First-principles data

Within r²SCAN+SOC, Zr2VMn3 [R-3m] is found to have a vanadium orbital moment m_orb for S ∥ c of -0.037 Bohr magnetons and a V orbital moment for magnetization along the a axis of -0.024 Bohr magnetons.

Within r²SCAN+SOC, AlFeHf2 [P4/mmm, No. 123] is found to have an iron orbital moment m_orb for S ∥ c of 0.057 Bohr magnetons and a Fe orbital moment for magnetization along the a axis of 0.040 Bohr magnetons.

Co2Fe3Ti4 [P-3m1, No. 164] was studied in r²SCAN+SOC, where its cobalt orbital moment m_orb for S ∥ c equals 0.046 Bohr magnetons and its Co orbital moment for magnetization along the a axis equals 0.049 Bohr magnetons.

Pt9NiZr2 [P4/mmm, No. 123] was studied in r²SCAN+SOC, where its Ni orbital magnetic moment (spin quantization axis along b) equals 0.055 Bohr magnetons and its Ni orbital moment for magnetization along the a axis equals 0.077 Bohr magnetons.

MnAgTe2 [P21/m, No. 11] was studied in r²SCAN+SOC, where its orbital moment μ_L of Ag with magnetisation parallel to [302] equals 0.001 Bohr magnetons and its m_orb(Ag) for M ∥ [−0.56 0 1] equals -0.004 Bohr magnetons.

Within r²SCAN+SOC, Nb3Fe8Sn [P3m1] is found to have a tin orbital moment m_orb for S ∥ c of 0.003 Bohr magnetons.

VGaAsO [P4/nmm] was studied in r²SCAN+SOC, where its vanadium orbital moment m_orb for S ∥ c equals -0.014 Bohr magnetons.

MnHfGe [P4/nmm, No. 129] was studied in r²SCAN+SOC, where its germanium orbital moment m_orb for S ∥ c equals 0.002 Bohr magnetons.

Within r²SCAN+SOC, RuVP2 [Pmc21, No. 26] is found to have a V orbital moment for magnetization along the a axis of -0.004 Bohr magnetons.

Within r²SCAN+SOC, ZrCoRhAl [F-43m] is found to have a cobalt orbital moment m_orb for S ∥ c of 0.042 Bohr magnetons, a Co orbital moment for magnetization along the a axis of 0.042 Bohr magnetons and a Rh orbital moment for magnetization along the a axis of 0.004 Bohr magnetons.

Within r²SCAN+SOC, RuCoMnSb [F-43m, No. 216] is found to have a Mn orbital moment for magnetization along the a axis of 0.022 Bohr magnetons, a Co orbital moment for magnetization along the a axis of 0.041 Bohr magnetons and a Ru orbital moment for magnetization along the a axis of -0.045 Bohr magnetons.

AuCu4Mn [F-43m, No. 216] was studied in r²SCAN+SOC, where its Au orbital moment for magnetization along the a axis equals 0.017 Bohr magnetons.

Within r²SCAN+SOC, CrVC [P3m1, No. 156] is found to have an orbital moment μ_L of V with magnetisation parallel to [1 2 −3] of 0.000 Bohr magnetons and an orbital moment μ_L of Cr with magnetisation parallel to [1 2 −3] of -0.003 Bohr magnetons.

Co6MoTa [P-6m2, No. 187] was studied in r²SCAN+SOC, where its tantalum orbital moment m_orb for S ∥ c equals -0.005 Bohr magnetons, its molybdenum orbital moment m_orb for S ∥ c equals -0.004 Bohr magnetons, its Ta orbital magnetic moment (spin quantization axis along b) equals -0.002 Bohr magnetons and its Mo orbital magnetic moment (spin quantization axis along b) equals 0.001 Bohr magnetons.

Within r²SCAN+SOC, Ni4CoMo [C2/m, No. 12] is found to have a Mo orbital magnetic moment (spin quantization axis along b) of -0.003 Bohr magnetons and a Co orbital magnetic moment (spin quantization axis along b) of 0.064 Bohr magnetons.

CuRhNi [P21/m, No. 11] was studied in r²SCAN+SOC, where its Ni orbital magnetic moment (spin quantization axis along b) equals 0.059 Bohr magnetons.